CsCrO3Cl (Pnma) by DFT-r2SCAN -> gap slope with pressure -29.9 meV/GPa, calculated gap slope with log volume 0.42 eV, calculated least direct gap slope with log volume 0.49 eV, hydrostatic bulk modulus 14.1 GPa